Calculated properties

Task: estimate the HSE06 + spin-orbit coupling result for the junction between MgS0.5Te0.5 and InAs0.9375Sb0.0625 grown on MgS0.5Te0.5(110) (remark: this method failed a lab check: barrier for electrons).
Answer: conduction band offset ΔE_c (positive if lower in the first layer) -1.501 eV

Task: estimate the HSE06 + spin-orbit coupling result for the junction between In0.375Al0.625P and AlAs grown on AlAs0.6875Sb0.3125(001).
Answer: conduction band offset ΔE_c (positive if lower in the first layer) 0.094 eV, valence band offset ΔE_v (positive if lower in the second layer) -0.173 eV, theoretical bandgap of the first layer 1.821 eV and theoretical bandgap of the second layer 1.741 eV

Task: estimate the a dielectric-dependent hybrid + spin-orbit coupling result for the junction between KTaO3 and KTa0.75Nb0.25O3 grown on KTaO3(001) (remark: this method failed a lab check: barrier for electrons).
Answer: conduction band offset ΔE_c (positive if lower in the first layer) -0.269 eV

Q: What does HSE06 + spin-orbit coupling give for the junction between Ge0.9375Sn0.0625 and ZnS0.0625Se0.9375 grown on Ge(110) (remark: this method failed a lab check: barrier for electrons)?
A: The conduction band offset ΔE_c (positive if lower in the first layer) is 0.126 eV.

Q: What does a dielectric-dependent hybrid + spin-orbit coupling give for the junction between β-Ga2O3 and β-Al0.25In0.25Ga1.5O3 grown on β-Ga2O3(010)?
A: The conduction band offset ΔE_c (positive if lower in the first layer) is 0.00390 eV, the theoretical bandgap of the first layer is 5.04 eV and the theoretical bandgap of the second layer is 5.02 eV.

Q: What does HSE06 + spin-orbit coupling give for the junction between In0.5625Ga0.4375P and In0.4375Al0.5625As grown on InP(001)?
A: The conduction band offset ΔE_c (positive if lower in the first layer) is 0.137 eV, the valence band offset ΔE_v (positive if lower in the second layer) is 0.031 eV, the theoretical bandgap of the first layer is 1.360 eV and the theoretical bandgap of the second layer is 1.528 eV.

Q: What does HSE06 + spin-orbit coupling give for the junction between Si0.28125Ge0.71875 and Si0.4375Ge0.5625 grown on Si0.75Ge0.25(110)?
A: The conduction band offset ΔE_c (positive if lower in the first layer) is -0.0396 eV, the valence band offset ΔE_v (positive if lower in the second layer) is 0.170 eV, the theoretical bandgap of the first layer is 0.685 eV and the theoretical bandgap of the second layer is 0.815 eV.

Q: What does HSE06 + spin-orbit coupling give for the junction between Si and Si0.625Ge0.375 grown on Si0.25Ge0.75(001)?
A: The conduction band offset ΔE_c (positive if lower in the first layer) is 0.315 eV, the valence band offset ΔE_v (positive if lower in the second layer) is -0.178 eV, the theoretical bandgap of the first layer is 0.627 eV and the theoretical bandgap of the second layer is 0.765 eV.